DFT results

With r²SCAN, we obtain for hexagonal NdAgPb (P6_3mc) an unscreened Drude ħω_p of 1.63 eV, a minimum unscreened plasma energy over polarizations of 1.15 eV, an energy of the lowest plasmon mode of 10.94 eV, a solar energy absorption of an opaque layer of 47 %, a visible light transmission (VLT) through a 10 nm film of 21 % and a spectral width of the hyperbolic regime of 0.00 eV.
Calculations on hexagonal La2Pd6P3 (P-62m) with r²SCAN yield a R(450 nm) of 50 %, a R(550 nm) of 54 %, a R(633 nm) of 51 % and a R(650 nm) of 51 %.
Calculations on tetragonal SrAm2Se4 (I-42d) with r²SCAN+rVV10 yield a magnetization M of 1.71 μB/atom.
With r²SCAN+U, we obtain for KPuO3 (Pm-3m) an E_f of -2.77 eV/atom.
Calculations on the TiGe2 (001)/Ca2ZnN2 (001) interface with r²SCAN+rVV10 yield a shortest interatomic distance across the interface of 1.89 angstrom and an interface dipole (ID) of 2.84 eV.
Calculations on a defect pair of a hydrogen interstitial defect and sodium at the calcium position in cubic CaF2 with r²SCAN yield a metastable ε(0/-1) − E_v of 6.09 eV and a metastable ε(-1/-2) − E_v of 5.08 eV.
With r²SCAN, we obtain for tetragonal BaSrLuSi2O2S4F3 (P-4m2) an E_f of -2.66 eV/atom.
With r²SCAN+rVV10 shifted to the HSE06 gap, we obtain for monoclinic Pb2CuO2IBr (Cm) a n(589 nm) at 48° from the b axis of 2.63, a 589 nm refractive index along an indicatrix axis inclined at 25° to a of 3.03 and an index of refraction at 589 nm for light polarized 43° from the c-axis of 3.38.
With DD-RSH-CAM, we obtain for monoclinic Mg3P2 (C2/m) a calculated minimum direct band gap of 2.431 eV. When Mg3P2 (Ia-3) is measured, the band gap is 1.6 eV (approximate value).
With r²SCAN+rVV10, we obtain for orthorhombic RbNdTa2O6 (Pmma) (remark: 4f moments left out) a magnetization M of 0.00 μB/atom.
With r²SCAN, we obtain for cubic CaFe8As24 (Pm-3) (without spin polarization) a D_calc of 6.72 g/cm^3, a cohesive energy of 3.41 eV/atom and a density of states at the Fermi energy of 0.849 per eV per atom.
With r²SCAN+rVV10, we obtain for a (01-12)-oriented rhombohedral Rh2Ge3Te3 surface (R-3) (remark: may be polar) a surface energy γ of 1.15 J/m2.